DFT results

Q: What does DFT (r2SCAN) give for ZnAgF$_3$ [No. 127]?
A: The E above hull is 0.0 meV/atom, the cohesive energy E$_c$ is 3.42 eV per atom and the D$_{calc}$ is 6.18 g/cm³.

Q: What does r²SCAN+U give for InCuBaF$_7$ [No. 15]?
A: The heat of formation is -3.0 eV per atom.

Task: estimate the DFT (r2SCAN) result for ZnGe$_7$As$_2$ [No. 119].
Answer: magnetic moment 0.0 Bohr magnetons per atom

Q: What does r²SCAN+rVV10 give for GaSrCsS$_3$ [No. 63]?
A: The m$_h$* along a is 0.49 mₑ, the b-axis hole mass m$_h$,b is 10 mₑ and the m$_h$* (∥ c) is 14 mₑ.

Task: estimate the hybrid DFT (HSE06) result for C10H20N4O3 [P-1].
Answer: calculated VBM–CBM gap 5.5 eV

Task: estimate the DFT (r2SCAN) result for FeCo3 [Fm-3m].
Answer: average volume per atom 11 Å^3/atom

Task: estimate the hybrid DFT (HSE06) result for Bi on Si's site in amorphous Si3N4 (mean over sites) (remark: this method failed its lab check in oxides; a learned potential made the glass).
Answer: (+/0) thermodynamic transition level above the valence band edge 0.80 eV, (+/0) thermodynamic transition level below the conduction band edge 3.41 eV, (0/-) thermodynamic transition level above the valence band edge 1.24 eV, (0/-) thermodynamic transition level below the conduction band edge 2.97 eV, (+/-) thermodynamic transition level above the valence band edge 1.02 eV and (+/-) thermodynamic transition level below the conduction band edge 3.19 eV

Q: What does DFT (LDA) give for InSc$_3$N$_4$ [No. 221] (+1% equibiaxial strain in (001))?
A: The strain energy is 3.000 meV/atom and the average in-plane stress (tensile positive) is 4.149 GPa.

Task: estimate the r²SCAN+rVV10 result for Rb$_6$I$_5$ [No. 12].
Answer: vib. free energy (50 K) 7 meV/atom, vib. free energy (100 K) -6 meV/atom, vib. free energy (200 K) -49 meV/atom, vib. free energy (298 K) -105 meV/atom, vib. free energy (600 K) -319 meV/atom and vib. free energy (1000 K) -664 meV/atom

Q: What does hybrid DFT (HSE06) give for NbDyEu$_2$O$_6$ [No. 87] (remark: 4f levels left out)?
A: The calculated VBM–CBM gap is 1.8 eV.

Q: What does r²SCAN+rVV10 give for TmO$_2$H$_2$Cl [No. 11]?
A: The Tm phonon band center is 131 cm⁻¹, the O phonon band center is 446 cm⁻¹, the H phonon band center is 1647 cm⁻¹ and the Cl phonon band center is 173 cm⁻¹.

Q: What does r²SCAN+U give for MoTiSr$_2$O$_6$ [No. 47]?
A: The abs(C$_Q$) for Ti is 13.7 MHz and the highest Ti NQR frequency is 2.75 MHz.

Task: estimate the DFT (r2SCAN) result for Pb3SeTe2 [P-3m1].
Answer: softest optical mode frequency at q = 0 (negative if unstable) 18.05 cm⁻¹

Task: estimate the DFT (r2SCAN) result for SnRhHf [No. 190].
Answer: electric field gradient V$_{zz}$ at Hf -12.0 ×10²¹ V/m², asymmetry parameter η of the Hf EFG tensor 0.89, abs(C$_Q$) for Hf 981 MHz, highest Hf NQR frequency 192 MHz, electric field gradient V$_{zz}$ at Sn 6.55 ×10²¹ V/m² and asymmetry parameter η of the Sn EFG tensor 0.93

Q: What does DFT (r2SCAN) give for Hg$_7$Se$_4$Te$_3$ [No. 160]?
A: The D$_{calc}$ is 9.745 g/cm³, the mean nearest-neighbor separation is 2.913 angstrom, the unit-cell edge length a is 4.149 angstrom, the unit-cell parameter c is 72.11 angstrom and the average distance from the Hg site to its 6 nearest neighbors is 2.949 angstrom.

Q: What does DFT (r2SCAN) give for CuCo$_2$Nb [No. 123] (cell parameters taken from NbRh$_2$Cu)?
A: The softest optical mode frequency at q = 0 (negative if unstable) is 111.4 cm⁻¹.

Task: estimate the r²SCAN with HSE06 band edges result for a V$_\text{Zn}$ center in BaZnBO$_3$F [No. 174].
Answer: unpaired-electron count n$_{unp}$ at a net charge of -1 1 and unpaired-electron count n$_{unp}$ at a net charge of -2 0.00

Q: What does LDA (VWN) give for Ga$_2$BP$_3$ [No. 156]?
A: The m$_e$* is 0.38 mₑ.

Task: estimate the r²SCAN+rVV10 result for tin-119 Mössbauer spectra of SnS$_2$ [No. 194].
Answer: Sn isomer shift δ (vs. CaSnO$_3$ or SnO$_2$) 1.07 mm/s, Mössbauer quadrupole splitting of tin -0.07 mm/s, electric field gradient V$_{zz}$ at Sn 0.85 ×10²¹ V/m² and asymmetry parameter η of the Sn EFG tensor 0.00

Task: estimate the WC result for AuLaOS [No. 67].
Answer: transverse sound velocity v$_t$ of the polycrystalline aggregate 1.948 km s⁻¹ and Debye temperature (elastic) 244.5 K

Task: estimate the r²SCAN+rVV10 result for Li2Pt(OH)6 [P-3].
Answer: rms displacement of H along c at 298 K 0.142 angstrom and rms displacement of H perpendicular to c at 298 K 0.159 angstrom

Task: estimate the hybrid DFT (HSE06) result for a B$_\text{Ga}$-In$_\text{Ga}$ pair in GaAs.
Answer: complex binding energy (Fermi level at the valence band maximum, energy released on pairing) 0.05 eV, complex binding energy (Fermi level in the middle of the gap, energy released on pairing) 0.05 eV, complex binding energy (Fermi level at the conduction band minimum, energy released on pairing) 0.05 eV and complex binding energy (neutral pair from neutral constituents, energy released on pairing) 0.05 eV

Q: What does r²SCAN+rVV10 give for HgK$_2$GeSe$_4$ [No. 121]?
A: The m$_n$* parallel to the (001) plane is 0.47 mₑ and the electron effective mass along the c axis is 0.40 mₑ.

Task: estimate the G0W0@r²SCAN (with r²SCAN's spin-orbit coupling added) result for Ta$_2$Mg$_2$O$_7$ [No. 12].
Answer: calculated G0W0+SOC direct band gap 6.77 eV and calculated E$_g$,dir − E$_g$ (G0W0+SOC) 0.20 eV